chromium phosphide (CrP₂) (P6₃/mmc, No. 194) by PBEsol (remark: without LO-TO splitting) -> highest-frequency Γ mode without LO–TO splitting 600 cm⁻¹